DFT results

AlTe (space group P6₃/mmc), element: Te by r2SCAN+rVV10 -> energy of a vacancy of Te in a face 3.26 eV